r²SCAN run on AcMg (Pm-3m) finished: cell volume (Z = 1) = 70.50 Å³
r²SCAN run on AlAm3O6 (Cmc2_1) finished: volume of the conventional unit cell (Z = 4) = 573.2 Å³
r2SCAN+rVV10 run on Ge2P2Se6 (Pc) finished: unit-cell volume (20 atoms) = 509.6 Å³
DFT-LDA run on Ga4PAs2Sb (Amm2) finished: unit cell volume = 367.1 Å³, number of formula units Z = 2
TM run on Hf3RhCu2 (P4/mmm) finished: unit cell volume = 99.34 Å³, number of formula units Z = 1, volume per atom = 16.56 Å³
PET-OMat-S (machine-learned potential) run on NiAgCu2Al6 (P3m1) finished: cell volume (Z = 1) = 152.7 Å³
r²SCAN run on TlGaS2 (I4/mcm) finished: cell volume V (Z = 4) = 404.5 Å³, volume per atom = 25.28 Å³
r2SCAN+U run on Cs2CrF4 (Cmce) finished: unit cell volume = 567.0 Å³, number of atoms in the cell = 28
DFT-LDA run on BaPbO3 (R3m) finished: cell volume V (hexagonal axes, Z = 3) = 228.4 Å³, volume per atom = 15.22 Å³
PET-OMat-S (machine-learned potential) run on AlB2P3 (P3m1) finished: cell volume (Z = 1) = 86.80 Å³
GGA-PBE run on TaPd2 (Immm) finished: unit cell volume = 95.34 Å³, number of atoms in the cell = 6
GGA-PBEsol run on ordered Hg0.25Cd0.5Zn0.25O (P3m1) finished: unit cell volume (8 atoms) = 121.8 Å³, volume per atom = 15.23 Å³
PET-OMAD-S (machine-learned potential) run on Pb5SSe3Te (I4mm) finished: cell volume = 580.7 Å³, number of formula units Z = 2, volume per atom = 29.04 Å³
PBE+D3 run on Ga2AlAs2P (I-4m2) finished: cell volume = 268.9 Å³, number of formula units Z = 2
HSE run on Cu2FeI4 (I-42m) finished: volume of the unit cell (Z = 2) = 462.5 Å³
r2SCAN+rVV10 run on La5RhIn2 (Pbam) finished: conventional cell volume (16 atoms) = 505.3 Å³
r2SCAN+rVV10 run on BaAuVTe3 (P2_1/m) finished: unit cell volume = 354.4 Å³, number of atoms in the cell = 12
r²SCAN run on ReB2-type WB2 (P6_3/mmc) finished: unit cell volume (Z = 2) = 57.18 Å³
SevenNet-l3i5 (machine-learned potential) run on Hf2Ni (I4/mcm) finished: conventional cell volume (Z = 4) = 214.6 Å³
PBE+U run on SrCrSi2O7 (Cmcm) finished: volume of the unit cell = 565.4 Å³, number of atoms in the cell = 44
HISS run on Cu6InGe (P4/mmm) finished: volume of the unit cell (8 atoms) = 106.9 Å³, volume per atom = 13.37 Å³
BEEF-vdW run on HfTiGaSi2 (Cm) finished: unit cell volume = 161.4 Å³, number of atoms in the cell = 10
r2SCAN+D3(BJ) run on NOBr (Pnma) finished: cell volume V (Z = 4) = 244.8 Å³, volume per atom = 20.40 Å³
r2SCAN+rVV10 run on delafossite CuFeO2 finished: volume of the unit cell (hexagonal axes) = 134.4 Å³, number of atoms in the cell = 12, volume per atom = 11.20 Å³